Calculated properties

formula; space group; functional; result
W3MoO12; #123; SevenNet-0 (machine-learned potential); "unit cell volume 230.0 Å³; number of formula units Z 1"
RuIrCuAl3; #10; PBEsol; unit-cell volume (Z = 1) 96.49 Å³
Na2H4InO4F; #129; HSE06; "unit cell volume 303.8 Å³; number of formula units Z 2"
CaCo2Si4O12; #5; r2SCAN; "unit cell volume 424.3 Å³; number of atoms in the cell 38"